Calculated properties

crystal, space group, case, method, remark, result
YCu9Si2, I4_1/amd, -, r²SCAN, -, intensity reflection coefficient at 450 nm 52 %; intensity reflection coefficient at 550 nm 54 %; intensity reflection coefficient at 633 nm 59 %; intensity reflection coefficient at 650 nm 59 %
Lu2MnIr4As3, P-4m2, on the lattice of La2MnIr4As3, HSE, -, mean density of states in a window of roughly ±0.2 eV centred on EF 0.344 states/eV per atom; near-EF spin polarization -31.84 %; largest atomic spin magnetic moment 3.859 Bohr magnetons
Ca2In2O5, Pnma, -, r²SCAN, -, K0 109 GPa
Na2Si2O5, Pbcn, at 300 K, r²SCAN, -, volumetric heat capacity at constant volume 2.12 MJ/(m³ K)
Pd5CuAs, P4/mmm, "Si_{As}, 1 in 4", SevenNet-l3i5 (machine-learned potential), -, ΔE_sub -0.82 eV
Hf2Pt3SSe9, Cm, -, HSE06+D3, -, cell volume per atom 22.7 A^3/atom
Sm2O2(CN2), P-3m1, -, r²SCAN, -, modulus of rigidity (G) 25.1 GPa; Young's modulus 70.4 GPa; Poisson's coefficient ν 0.40; density 5.90 g/cm³; bulk modulus under hydrostatic loading 123 GPa; universal anisotropy index (5G_V/GR + KV/KR − 6) 6.0
YAlTeO6, P-31c, -, HSE, -, "computed direct band gap 5.76 eV; computed band gap including spin-orbit coupling 5.64 eV; computed direct gap Eg,dir with spin-orbit coupling included 5.76 eV"
Zr2SnN, P6_3/mmc, 119Sn Mössbauer spectrum, r²SCAN, -, Sn isomer shift relative to CaSnO3 or SnO2 2.01 mm/s; Sn Mössbauer ΔEQ 2.26 mm/s; main component Vzz of the EFG tensor at Sn -27.3 ×10²¹ V/m²; quadrupole asymmetry parameter for tin 0.00
Hf4NSe5, C2/m, -, r²SCAN, -, elastic stiffness constant C44 50.6 GPa; elastic stiffness constant C55 43.2 GPa; elastic stiffness constant C66 52.4 GPa; elastic stiffness constant C15 -1.2 GPa; elastic stiffness constant C25 -6.3 GPa; elastic stiffness constant C35 -10.3 GPa
Cu2SiO3, Cmc2_1, -, SevenNet-0 (machine-learned potential), doubtful, lowest zone-centre optic mode frequency (negative when imaginary) 35.88 1/cm
changchengite (BiIrS), -, -, HSE, -, computed band-gap energy 1.41 eV